PBEsol+DMFT run on LaTiPt2Zn (I-4m2) finished: electronic specific-heat coefficient γ = 16.840 mJ/(mol K²)
PBEsol+DMFT run on Ta₆VFe (No. 65) finished: electronic specific-heat coefficient γ = 22.880 mJ/(mol K²)
r2SCAN run on BaGa₄Al₃ (No. 123) finished: formation energy relative to the convex hull = 68 meV atom⁻¹, cohesive energy of the solid = 3.27 eV per atom, total density of states (TDOS) at E_F = 0.25 per eV per atom, bare electronic specific heat coefficient γ = 4.72 mJ/(mol K²), density = 4.78 g/cm3
r2SCAN run on Cu₂AgAu₄ (No. 55) finished: formation energy relative to the convex hull = 78 meV atom⁻¹, cohesive energy of the solid = 3.46 eV per atom, total density of states (TDOS) at E_F = 0.30 per eV per atom, bare electronic specific heat coefficient γ = 4.90 mJ/(mol K²), density = 14.62 g/cm3, SOC-corrected formation energy = 0.015 eV per atom
r2SCAN+rVV10 run on Y₄AuTeSe₂ (No. 10) finished: formation energy relative to the convex hull = 50 meV atom⁻¹, cohesive energy of the solid = 5.27 eV per atom, total density of states (TDOS) at E_F = 0.51 per eV per atom, bare electronic specific heat coefficient γ = 9.68 mJ/(mol K²), density = 6.79 g/cm3, SOC-corrected formation energy = -1.644 eV per atom
r2SCAN run on PdTa₄S₈ (No. 194) finished: formation energy relative to the convex hull = 0.0 meV atom⁻¹, cohesive energy of the solid = 5.72 eV per atom, total density of states (TDOS) at E_F = 0.46 per eV per atom, bare electronic specific heat coefficient γ = 14.0 mJ/(mol K²), density = 7.49 g/cm3, SOC-corrected formation energy = -1.129 eV per atom
PET-OMat, harmonic, at constant volume, on a structure that the potential relaxed and DFT didn't run on Gd₂NbO₅ (No. 12) finished: lattice specific heat C_v at 298 K (harmonic phonons, ML potential) = 163.2 J/(mol K)
PBEsol+DMFT run on Ni3InN (Pm-3m) finished: electronic specific-heat coefficient γ = 3.930 mJ/(mol K²)